Computed values

## C15 Mg$_2$Th, (1 0 0)-oriented surface, terminated by a half layer of Mg over Th
r2SCAN results
work function φ: 3.39 eV